Computed values

ordered BaSe₁.₅S₀.₅ (P1, No. 1)
functional: PBEsol
elastic Debye temperature: 155.8 K

BiGaRh₂Nb₂ (I4̄2d, No. 122)
functional: HSE12s
elastic Debye temperature: 334.1 K

Sn₂SrTe₃ (P3̄m1, No. 164)
functional: rVV10+SOC
elastic Debye temperature: 202.8 K